DFT results

Compound; Symmetry; Method; Magnetic anisotropy constant [MJ/m³]; Magnetic anisotropy energy [meV per magnetic atom]
VSn4; Im-3m; r2SCAN + spin-orbit coupling; 0.026; 0.021